DFT results

Q: What does optB86b-vdW give for ZrRuSn (#189) (cell parameters taken from ZrRuAl)?
A: The calculated band gap is 0.00 eV.